Task: estimate the DFT-r2SCAN result for Mg2TaN3 in Cmc21.
Answer: d$_{h}$ 6.0 pC/N, lowest principal piezoelectric d coefficient (E ∥ polar axis) -11.1 pC/N, largest shear component of the piezoelectric tensor d$_{ij}$ 27.9 pC/N and largest squared coupling factor of the thickness-shear mode 21.7 %